r²SCAN gives yttrium palladium copper germanide (YPdCuGe2) in I-4m2 an Y 4d PDOS at EF (states/eV/Y atom) of 0.48, a Pd 4d PDOS at EF (states/eV/Pd atom) of 0.22, a Cu 3d PDOS at EF (states/eV/Cu atom) of 0.12, a Ge 4s PDOS at EF (states/eV/Ge atom) of 0.038 and a Ge 4p PDOS at EF (states/eV/Ge atom) of 0.28.